Computed values

r2SCAN+U gives CuTaO3F (P-1) a formation energy of -2.46 eV/atom.
DFT-r2SCAN predicts that yttrium nickel carbide (Y4Ni2C5) (#25) has a formation energy of -0.47 eV/atom.
DFT-r2SCAN predicts that Y8Ge3Se4S (#166) has a formation energy of -1.79 eV/atom.
DFT-r2SCAN gives B26P3 (#2) a formation energy of -0.21 eV/atom.
DFT-r2SCAN predicts that HfZrRh2Pd2Ag2 (#47) (periodic 2/2 multilayer) has a formation energy of -0.61 eV/atom.
DFT-r2SCAN gives intermetallic Sr2Ca (#139) a formation energy of 0.01 eV/atom.
DFT-r2SCAN gives ZnBe3P2N6 (#1) a formation energy of -0.98 eV/atom.
DFT-r2SCAN gives SrPtSi2Ge (#107) a formation energy of -0.68 eV/atom.
MS-PBEl gives intermetallic Ti2AgCu (#99) a formation energy of -0.12 eV/atom.
r2SCAN+rVV10 gives KNaNi2Rh2AlSi3 (P4/nmm) a formation energy of -0.47 eV/atom.
DFT-r2SCAN gives the random-alloy phase of Zn0.125Cd0.875GeP2 (#122) a formation energy of -0.18 eV/atom.
r2SCAN+rVV10 gives rubidium silver titanium selenide (Rb2Ag2TiSe4) (#21) a formation energy of -1.07 eV/atom.
r2SCAN+rVV10 predicts that K2Bi2PaS6 (C2/m) has a formation energy of -1.21 eV/atom.
DFT (LDA) predicts that RbKCl2F12 (#148) (remark: doubtful: it includes the strain energy of another functional's geometry) has a formation energy of -1.48 eV/atom.
r2SCAN+U gives calcium vanadium oxide (CaV4O6) (#15) a formation energy of -2.54 eV/atom.
r2SCAN+U gives MnRhO4 (P21/c) a formation energy of -1.43 eV/atom.
DFT-PBEsol predicts that Cs3As (cesium arsenide) (#225) has a formation energy of -0.27 eV/atom.
DFT-r2SCAN gives vanadium chromium carbide (VCr2C2) (#63) a formation energy of -0.17 eV/atom.
optB88-vdW gives thallium manganese tin fluoride (Tl4MnSnF12) (#166) (remark: doubtful: it includes the strain energy of another functional's geometry) a formation energy of -2.49 eV/atom.
optB88-vdW predicts that La3Ru2Zn4 (C2/m) has a formation energy of -0.33 eV/atom.
DFT-PBEsol predicts that yttrium oxide (YO2) (#12) has a formation energy of -3.06 eV/atom.
RPA@r2SCAN gives strontium copper sulfide (SrCu2S2) (#164) a formation energy of -1.18 eV/atom.
DFT-r2SCAN predicts that Cd4STe3 (#8) has a formation energy of -0.61 eV/atom.
DFT-r2SCAN predicts that orthorhombic NbO(PO4) (Pnma) has a formation energy of -2.69 eV/atom.
DFT-r2SCAN predicts that LaEuGe2O7 (#5) has a formation energy of -2.63 eV/atom.
DFT-r2SCAN gives Ga2SSe2 (I41md) a formation energy of -0.71 eV/atom.
DFT-r2SCAN predicts that intermetallic Nd2Th3 (#166) has a formation energy of 0.02 eV/atom.
BEEF-vdW gives intermetallic AlZrZn2 (#38) a formation energy of -0.17 eV/atom.
DFT (LDA) predicts that Cs2TeCl4I2 (#139) (remark: doubtful: it includes the strain energy of another functional's geometry) has a formation energy of -1.37 eV/atom.
rev-vdW-DF2 gives GeO (germanium monoxide) (#29) a formation energy of -1.33 eV/atom. When GeO (phase not stated) is measured, the formation enthalpy is -261.9 kJ/mol (298 K).
r2SCAN+rVV10 predicts that Sc5SiTe5 (C2/m) has a formation energy of -1.31 eV/atom.
DFT-r2SCAN gives InZr3S6 (P-31m) a formation energy of -1.61 eV/atom.